hexagonal HfTe (P-6m2) by HSE06 hybrid DFT => volume of the unit cell (2 atoms) 46.43 Å³
monoclinic Li2TaNbO6 (C2) by SevenNet-l3i5 (machine-learned potential) => cell volume 253.6 Å³, number of formula units Z 2
LiBO2 (P41212) by r2SCAN meta-GGA => cell volume V (16 atoms) 116.2 Å³, volume per atom 7.260 Å³
monoclinic ScHfIr2 (C2/m) by PET-MAD-S 1.6 (machine-learned potential) => volume of the conventional unit cell 136.8 Å³, number of formula units Z 2
orthorhombic Pt4Si (Cmmm) by r2SCAN meta-GGA => unit cell volume (Z = 2) 154.4 Å³, volume per atom 15.44 Å³
ScMg2Zn (I4/mmm) by r2SCAN meta-GGA => conventional cell volume 321.9 Å³, number of atoms in the cell 16, volume per atom 20.12 Å³
witherite (BaCO3) by PET-MAD (a learned potential that was trained on r2SCAN), at its own relaxed structure and not DFT's => unit-cell volume 303.0 Å³, number of atoms in the cell 20
MgWN2 (P63/mmc) by r2SCAN meta-GGA => cell volume V 77.44 Å³, number of atoms in the cell 8
anatase IrO2 by r2SCAN meta-GGA => unit-cell volume 144.6 Å³, number of formula units Z 4
YInScAlN4 (P2/m) by PET-OMat-S+D3(BJ) (machine-learned potential) => conventional cell volume (8 atoms) 92.62 Å³
orthorhombic ordered Cd0.25Zn0.75O (Amm2) by DFT (PBE) => unit-cell volume (16 atoms) 225.8 Å³, volume per atom 14.11 Å³
hexagonal MoRu2 (P63/mmc) by DFT (PBEsol) => volume of the conventional unit cell (6 atoms) 83.90 Å³
monoclinic Cs2BeCrBr6 (P21/m) by r2SCAN+rVV10 => unit cell volume 676.2 Å³, number of formula units Z 2
tetragonal TaAuAg (P4/nmm) by DFT (PBEsol) => volume of the unit cell 101.9 Å³, number of atoms in the cell 6
LuRhF6 (R-3) by r2SCAN+SOC => cell volume V (hexagonal axes) 342.4 Å³, number of formula units Z 3
orthorhombic Cs2HgSn3S8 (P212121) by r2SCAN+D4 => cell volume V 1728 Å³, number of atoms in the cell 56
trigonal AgNbF6 (P-31c) by r2SCAN meta-GGA => unit cell volume (16 atoms) 259.7 Å³
InGaBAl3N6 (Cm) by DFT (PBE) => cell volume 259.2 Å³, number of formula units Z 2
orthorhombic CuSiAsTe (Pmn21) by r2SCAN meta-GGA => volume of the conventional unit cell (8 atoms) 184.8 Å³
tetragonal ScHf7Os8 (P4/mmm) by r2SCAN meta-GGA => cell volume (16 atoms) 272.0 Å³, volume per atom 17.00 Å³
tetragonal KRh2As2 (I4/mmm) by r2SCAN+rVV10 => unit cell volume 209.4 Å³, number of formula units Z 2
cubic Cs (Im-3m) by optB88-vdW => unit cell volume (2 atoms) 159.3 Å³
permingeatite (Cu3SbSe4) by vdW-DF2 => volume of the unit cell 415.8 Å³, number of formula units Z 2, volume per atom 25.99 Å³
tetragonal TiTaMoAl (P4mm) by r2SCAN meta-GGA => unit cell volume 65.48 Å³, number of formula units Z 1
orthorhombic ScTa3N6 (Pmn21) by r2SCAN meta-GGA => volume of the unit cell (20 atoms) 224.4 Å³
trigonal Nb5C4N (P-3m1) by r2SCAN meta-GGA => unit cell volume (Z = 1) 111.3 Å³
trigonal MnHf3Se7 (P-3) by r2SCAN+U => unit cell volume 554.6 Å³, number of atoms in the cell 22, volume per atom 25.21 Å³
hexagonal TiNbB4 (P6/mmm) by PET-OMAD-S (machine-learned potential) => conventional cell volume 52.35 Å³, number of formula units Z 1, volume per atom 8.725 Å³
hexagonal MnSb by MACE-MPA-0 (machine-learned potential) => volume of the unit cell (Z = 2) 80.73 Å³, volume per atom 20.18 Å³
cubic LiGe2 (F-43m) by r2SCAN meta-GGA => unit-cell volume 236.0 Å³, number of formula units Z 4
Cd2SSe (Cm) by PET-OMAD-S (machine-learned potential) => unit-cell volume 633.6 Å³, number of formula units Z 6
cubic ordered SrZr0.5Hf0.5O3 (Fm-3m) by DFT (PBEsol) => cell volume V (40 atoms) 558.6 Å³